Calculated properties

## ZrRh (space group Pnma, No. 62)
r2SCAN results
convex hull distance ΔE_hull: 0.0 meV per atom
cohesion energy: 6.44 eV atom⁻¹
density of states at the Fermi energy: 0.41 per eV per atom
bare Sommerfeld coefficient: 1.94 mJ/(mol K²)
D_calc: 8.91 g cm⁻³

## SrCu2Al3 (space group P6/mmm, No. 191)
r2SCAN results
convex hull distance ΔE_hull: 20 meV per atom
cohesion energy: 3.71 eV atom⁻¹
density of states at the Fermi energy: 0.26 per eV per atom
bare Sommerfeld coefficient: 3.66 mJ/(mol K²)
D_calc: 4.57 g cm⁻³

## TbCoSn2 (space group P-1, No. 2)
r2SCAN results
convex hull distance ΔE_hull: 90 meV per atom
density of states at the Fermi energy: 0.29 per eV per atom
bare Sommerfeld coefficient: 2.72 mJ/(mol K²)
D_calc: 8.56 g cm⁻³
net magnetic moment excluding 4f moments: 0.00 μB per formula unit
ΔHf (incl. SOC): -0.399 eV atom⁻¹

## Ru2In2Ga (space group P4/mbm)
r2SCAN results
convex hull distance ΔE_hull: 74 meV per atom
cohesion energy: 4.23 eV atom⁻¹
density of states at the Fermi energy: 0.43 per eV per atom
bare Sommerfeld coefficient: 5.10 mJ/(mol K²)
D_calc: 9.60 g cm⁻³

## Ta3W2Mo3 (space group Pmmm, No. 47)
r2SCAN results
convex hull distance ΔE_hull: 44 meV per atom
cohesion energy: 7.22 eV atom⁻¹
density of states at the Fermi energy: 0.46 per eV per atom
bare Sommerfeld coefficient: 8.72 mJ/(mol K²)
D_calc: 15.12 g cm⁻³
ΔHf (incl. SOC): -0.138 eV atom⁻¹

## LaAgBi2 (space group P4/nmm)
r2SCAN+rVV10 results
convex hull distance ΔE_hull: 0.0 meV per atom
cohesion energy: 3.82 eV atom⁻¹
density of states at the Fermi energy: 0.31 per eV per atom
bare Sommerfeld coefficient: 2.88 mJ/(mol K²)
D_calc: 9.83 g cm⁻³
ΔHf (incl. SOC): -0.690 eV atom⁻¹

## BaSr3Pt (space group Cmc21, No. 36)
r2SCAN+rVV10 results
convex hull distance ΔE_hull: 3 meV per atom
cohesion energy: 3.27 eV atom⁻¹
density of states at the Fermi energy: 0.63 per eV per atom
bare Sommerfeld coefficient: 7.45 mJ/(mol K²)
D_calc: 4.23 g cm⁻³
ΔHf (incl. SOC): -0.407 eV atom⁻¹

## Mg2B (space group R-3m)
r2SCAN results
convex hull distance ΔE_hull: 20 meV per atom
cohesion energy: 3.27 eV atom⁻¹
density of states at the Fermi energy: 0.28 per eV per atom
bare Sommerfeld coefficient: 2.01 mJ/(mol K²)
D_calc: 2.08 g cm⁻³

## Zr3Pd4Zn2 (space group C2/m)
r2SCAN results
convex hull distance ΔE_hull: 69 meV per atom
cohesion energy: 4.65 eV atom⁻¹
density of states at the Fermi energy: 0.64 per eV per atom
bare Sommerfeld coefficient: 13.50 mJ/(mol K²)
D_calc: 8.82 g cm⁻³

## TiPd9Sb2 (space group P4/mmm, No. 123)
r2SCAN results
convex hull distance ΔE_hull: 49 meV per atom
cohesion energy: 4.35 eV atom⁻¹
density of states at the Fermi energy: 0.60 per eV per atom
bare Sommerfeld coefficient: 17.0 mJ/(mol K²)
D_calc: 10.97 g cm⁻³
ΔHf (incl. SOC): -0.451 eV atom⁻¹

## Fe6AlSi (space group Cmmm, No. 65)
r2SCAN results
convex hull distance ΔE_hull: 11 meV per atom
cohesion energy: 4.72 eV atom⁻¹
density of states at the Fermi energy: 0.40 per eV per atom
bare Sommerfeld coefficient: 7.60 mJ/(mol K²)
D_calc: 6.85 g cm⁻³

## Pt12CuIn3 (space group P4/mmm, No. 123)
r2SCAN results
convex hull distance ΔE_hull: 18 meV per atom
cohesion energy: 5.30 eV atom⁻¹
density of states at the Fermi energy: 0.96 per eV per atom
bare Sommerfeld coefficient: 36.3 mJ/(mol K²)
D_calc: 18.12 g cm⁻³
ΔHf (incl. SOC): -0.312 eV atom⁻¹

## CaLa2Zn9 (space group R-3m, No. 166)
r2SCAN results
convex hull distance ΔE_hull: 77 meV per atom
cohesion energy: 2.22 eV atom⁻¹
density of states at the Fermi energy: 0.53 per eV per atom
bare Sommerfeld coefficient: 15.1 mJ/(mol K²)
D_calc: 6.54 g cm⁻³

## La6ZnBi2 (space group P-62m, No. 189)
r2SCAN+rVV10 results
convex hull distance ΔE_hull: 18 meV per atom
cohesion energy: 4.25 eV atom⁻¹
density of states at the Fermi energy: 0.57 per eV per atom
bare Sommerfeld coefficient: 12.06 mJ/(mol K²)
D_calc: 7.24 g cm⁻³
ΔHf (incl. SOC): -0.669 eV atom⁻¹

## Cr2NiIr2 (space group C2/m, No. 12)
r2SCAN results
convex hull distance ΔE_hull: 107 meV per atom
cohesion energy: 5.27 eV atom⁻¹
density of states at the Fermi energy: 0.74 per eV per atom
bare Sommerfeld coefficient: 8.70 mJ/(mol K²)
D_calc: 14.02 g cm⁻³
ΔHf (incl. SOC): -0.097 eV atom⁻¹

## Ca3ZnAl3 (space group C2/m, No. 12)
r2SCAN results
convex hull distance ΔE_hull: 47 meV per atom
cohesion energy: 2.91 eV atom⁻¹
density of states at the Fermi energy: 0.54 per eV per atom
bare Sommerfeld coefficient: 8.96 mJ/(mol K²)
D_calc: 2.49 g cm⁻³